Within r²SCAN+rVV10, monoclinic LiAuO2 in C2/m, no. 12 is found to have a lowest optical phonon frequency at Γ of -91 cm⁻¹ and a maximum phonon frequency ω_max at Γ (with NAC) of 674 cm⁻¹.

tetragonal RbScTe4 in P4/nbm, no. 125 was studied in r²SCAN+rVV10, where its lowest optical phonon frequency at Γ equals 54 cm⁻¹ and its maximum phonon frequency ω_max at Γ (with NAC) equals 219 cm⁻¹.

Within r²SCAN+rVV10, RbZn2Cl5 in P31m is found to have a lowest optical phonon frequency at Γ of 44 cm⁻¹ and a maximum phonon frequency ω_max at Γ (with NAC) of 372 cm⁻¹.

Within r²SCAN+rVV10, monoclinic SbAsO4 in P21/m, no. 11 is found to have a lowest optical phonon frequency at Γ of 40 cm⁻¹, a maximum phonon frequency ω_max at Γ (with NAC) of 944 cm⁻¹ and a smallest principal static dielectric constant of 6.23.

Within r²SCAN+rVV10, neighborite (NaMgF3) is found to have a lowest optical phonon frequency at Γ of 102 cm⁻¹ and a maximum phonon frequency ω_max at Γ (with NAC) of 605 cm⁻¹.

trigonal Li4BaZn4 in P-3m1, no. 164 was studied in DFT-PBEsol, where its lowest optical phonon frequency at Γ equals 43 cm⁻¹, its highest Γ-point phonon frequency without LO–TO splitting equals 378 cm⁻¹ and its in-phase vibration frequency of Ba and its periodic replicas equals 58 cm⁻¹.

Within r²SCAN+rVV10, rhombohedral BeSiF6 in R-3, no. 148 is found to have a lowest optical phonon frequency at Γ of 167 cm⁻¹ and a maximum phonon frequency ω_max at Γ (with NAC) of 888 cm⁻¹.

orthorhombic Li2BeF4 in Ama2, no. 40 was studied in r²SCAN+rVV10, where its lowest optical phonon frequency at Γ equals 71 cm⁻¹ and its maximum phonon frequency ω_max at Γ (with NAC) equals 931 cm⁻¹.

orthorhombic CsSeCN in Pnma, no. 62 was studied in r²SCAN+rVV10, where its lowest optical phonon frequency at Γ equals 37 cm⁻¹ and its maximum phonon frequency ω_max at Γ (with NAC) equals 2106 cm⁻¹.

Within r²SCAN+rVV10, RbNaZnTe2 in Cccm is found to have a lowest optical phonon frequency at Γ of 34 cm⁻¹ and a maximum phonon frequency ω_max at Γ (with NAC) of 223 cm⁻¹.

Within r²SCAN+rVV10, cubic NaLi2Sb in Fm-3m, no. 225 is found to have a lowest optical phonon frequency at Γ of 142 cm⁻¹ and a maximum phonon frequency ω_max at Γ (with NAC) of 315 cm⁻¹.

Within r²SCAN+rVV10, tetragonal Hg2SiTe4 in I-4, no. 82 is found to have a lowest optical phonon frequency at Γ of 32 cm⁻¹ and a maximum phonon frequency ω_max at Γ (with NAC) of 373 cm⁻¹.